Computed values

- Bi₂Sb₃As₃O₁₂ in P1̄: r2SCAN meta-GGA unit cell volume (Z = 2) 686.0 Å³
- Mg₂Hf₂GeO₈ in C2: mBEEF volume of the unit cell (26 atoms) 305.9 Å³
- CdZnSi₂P₄ in Pc: r2SCAN meta-GGA cell volume V 321.6 Å³, number of atoms in the cell 16
- fcc iridium: GGA-PBEsol volume of the unit cell (4 atoms) 56.20 Å³
- V4Cr2Tc3 in P-3m1: r2SCAN meta-GGA unit cell volume 120.6 Å³, number of formula units Z 1
- Ba₃Si₆O₁₂N₂ in R3̄: r2SCAN meta-GGA unit cell volume (hexagonal axes) 948.1 Å³, number of formula units Z 3, volume per atom 13.74 Å³
- LaFe₂AsN in Cmcm: GGA-PBEsol unit-cell volume (Z = 4) 279.0 Å³
- Cs₂Ba₂AsP in P4mm: r²SCAN+rVV10 volume of the unit cell 257.9 Å³, number of formula units Z 1
- KGa₃Cl₈ in P2/c: r²SCAN+rVV10 unit cell volume (24 atoms) 648.5 Å³
- CaZnSn in C2/m: GGA-PBEsol unit cell volume 278.6 Å³, number of formula units Z 4
- Hf6P3Se4S2 in C2/m: rev-vdW-DF2 cell volume (30 atoms) 637.5 Å³, volume per atom 21.25 Å³
- rock-salt titanium carbide in Fm3̄m: GFN1-xTB (tight binding) volume of the unit cell (8 atoms) 78.40 Å³
- scandium(III) selenide (Sc₂Se₃) in Fddd: r²SCAN+rVV10 unit cell volume 1906 Å³, number of atoms in the cell 80
- LaHBrI in R3m: DFT-LDA cell volume V (hexagonal axes, 12 atoms) 310.5 Å³
- Pb₂HgO₂Cl₂ in C2/m: HSE06+D3 unit cell volume (Z = 2) 295.7 Å³
- DyGeBO5 in P31: GGA-PBEsol volume of the conventional unit cell (Z = 3) 263.5 Å³, volume per atom 10.98 Å³
- Ti₃IrCo₂ in P4/mmm: r2SCAN meta-GGA (remark: doubtful) unit cell volume 83.23 Å³, number of formula units Z 1
- RbLiHgBr₄ in P2₁/m: r²SCAN+rVV10 cell volume (14 atoms) 425.5 Å³
- BaRuTeO6 in P312: HISS unit cell volume (9 atoms) 135.9 Å³, volume per atom 15.10 Å³
- BiSc(BO3)2 in R-3: r²SCAN+rVV10 conventional cell volume (hexagonal axes, 30 atoms) 339.3 Å³, volume per atom 11.31 Å³
- Co₃Fe in Pm3̄m: EAM (force field) unit-cell volume 45.05 Å³, number of formula units Z 1, volume per atom 11.26 Å³
- BaAg2Se2 in I4/mmm: PET-OMat-S (machine-learned potential) volume of the conventional unit cell 256.1 Å³, number of atoms in the cell 10, volume per atom 25.61 Å³
- TaWN in P4/nmm: r²SCAN+SOC cell volume 74.50 Å³, number of formula units Z 2, volume per atom 12.42 Å³
- SbTe2 in P63mc: r²SCAN+D4 unit cell volume 197.2 Å³, number of formula units Z 2, volume per atom 32.87 Å³
- Mg₂Cd₅In₅ in C2/m: r2SCAN meta-GGA volume of the conventional unit cell (24 atoms) 553.2 Å³, volume per atom 23.05 Å³
- Cu₃GeO₄ in P2/m: r²SCANh cell volume V 87.04 Å³, number of atoms in the cell 8
- gallium oxychloride (GaOCl) in Pca2₁: r²SCAN+D4 volume of the unit cell (12 atoms) 236.8 Å³
- Hf₂AgCu in P4/mmm: WC volume of the conventional unit cell (Z = 1) 70.41 Å³
- WMo3N4 in P-3m1: N12 conventional cell volume 78.30 Å³, number of atoms in the cell 8
- Cu2Co3MnO8 in P213: r²SCAN+U volume of the conventional unit cell (Z = 4) 534.8 Å³, volume per atom 9.550 Å³
- Sc₄ZrNi₅ in P4/mmm: MACE-MPA-0 (machine-learned potential) cell volume V 162.2 Å³, number of formula units Z 1, volume per atom 16.22 Å³
- AcNi₂Ga₃ in Cmcm: r2SCAN meta-GGA unit cell volume 415.9 Å³, number of atoms in the cell 24